DFT results

BaO9Si4 (P-6c2, hexagonal), interstitial Si (Si_{i}); r²SCAN with HSE06 band edges; zero-phonon line for electron capture in charge state +2 3.23 eV; reorganisation energy λ for electron capture by a centre of charge +2 2.73 eV
NaLaOTe (P4/nmm); r²SCAN+rVV10; E_form -2.4 eV atom⁻¹
magnesium aluminum oxide (Cmcm, orthorhombic), at 300 K; DFT-r2SCAN; κL,a 19 W m-1 K-1; phonon thermal conductivity along b 14 W m-1 K-1; phonon thermal conductivity parallel to c 12 W m-1 K-1; vs experiment: MgAl2O4 (Fd-3m): thermal conductivity = 15 W/(m K) (ceramic); MgAl2O4 (spinel, Fd-3m): thermal conductivity = 14.6 W/(m K) (300 K)
AuNa2O2Rb (Pnnm, orthorhombic); DFT-r2SCAN; splitting of the top two valence bands 0.00 eV
Br7Ca2Cs2K (I4/mmm, tetragonal); DFT-HSE06; calculated direct band gap 5.65 eV; calculated E_gap with SO coupling 5.32 eV
Heusler Co2FeGe; DFT-PBEsol; calculated Eg 0.0 eV
CaSc4Zn5 (P4/mmm, tetragonal); DFT-r2SCAN; minimum scandium–zinc bond distance d_min 2.83 Å; minimum calcium–zinc bond distance d_min 3.15 Å
Mg2N2Ni (C2/m, monoclinic), +1.5% biaxial strain in the (001) plane; DFT-r2SCAN; cell volume per atom 12 Å³ per atom
Mg2O7Ta2 (C2/m, monoclinic); optB88-vdW; direction-averaged hole mass mh (harmonic mean) 1.579 mₑ
tetragonal LaOF(101) with a pyrochlore Bi2Ru2O7(111) overlayer; r²SCAN+rVV10; shortest film–substrate distance 2.17 Å; interface dipole potential 0.77 eV
Pd3W (I4/mmm, tetragonal), +2% uniaxial strain along [110], other dimensions held; DFT-PBEsol; calculated Eg 0.0 eV
Sc6Se5Si (C2/m, monoclinic); DFT-r2SCAN; G-modulus 51.1 GPa; Young's modulus 127 GPa; Poisson ratio 0.24; volumetric mass density 4.67 g/cm3; hydrostatic bulk modulus 83.0 GPa; universal anisotropy index A^U 0.55
As2CrHf6 (P-62m, hexagonal); DFT-r2SCAN; number of electrons in occupied 4p states per As atom 3.7; EF-referenced center of mass of the occupied As 4p partial DOS -4.15 eV
Rb2BaPaS4 (P2/m); r²SCAN+rVV10; saturation magnetisation μ_0M_s 0.047 T
LiAl3GeSb2 (P3m1); DD-RSH-CAM with spin-orbit coupling; calculated Eg 1.0 eV
Cu2GaPd (P4/mmm, tetragonal); r²SCAN-L; DOS near EF (about ±0.2 eV) 0.430 states/eV per atom; mean Fermi speed 6.513 10⁵ m/s
MnPdSe4Ti (Cm, monoclinic); DFT-r2SCAN (remark: without LO-TO splitting); highest-frequency Γ mode without LO–TO splitting 299 cm^-1
Ca3Sn12Sr (P4/mmm, tetragonal); DFT-r2SCAN; minimum calcium–tin bond distance d_min 3.34 Å; Sn–Sn nearest-neighbor distance 3.35 Å; minimum strontium–tin bond distance d_min 3.37 Å
KNaNpO3 (C2/m); DFT-r2SCAN; volumetric mass density 6.03 g/cm3; E_compound − E_competing phases -11 meV per atom; atomisation energy per atom 5.11 eV atom⁻¹
FeSb2Zr5 (I4/mcm, tetragonal); DFT-r2SCAN; plasma energy ħω_p 2.61 eV; Fermi velocity vF (rms) 2.65 ×10⁵ m/s; ρ0 × λ 21.6 ×10⁻¹⁶ Ω m²; minimum unscreened plasma frequency 1.90 eV; ωp,max 3.64 eV; electrical resistivity times electron mean free path (ρ·λ) for transport along the best axis 12.3 ×10⁻¹⁶ Ω m²
HfSiO4 (I41/amd), N on O's site next to Si on Hf's site; DFT-HSE06 (remark: N_O–Si_Hf(+5) may not be converged; N_O(+5) may not be converged; the host may rearrange around N_O(+5)); E_bind (isolated defects minus complex) for (N_{O}-Si_{Hf})^{5+} formed from N_{O}^{5+} + Si_{Hf}^{0} 3.34 eV
NiRhPt (Cm); DFT-r2SCAN; absolute value of the spin moment μS at the Ni site (SOC included) 0.99 Bohr magnetons; absolute value of the spin moment μS at the Rh site (SOC included) 0.69 Bohr magnetons; absolute value of the spin moment μS at the Pt site (SOC included) 0.32 Bohr magnetons; total spin moment (SOC included) 1.90 μB per formula unit
rock-salt MgSe (Fm-3m), at 300 K; DFT-r2SCAN; frequency ω at which the normalized cumulative κL reaches 50% 53 cm^-1; frequency ω at which the normalized cumulative κL reaches 90% 139 cm^-1
Ba3P4Zn2 (C2/m, monoclinic); DFT-HSE06; cell volume per atom 26 Å³ per atom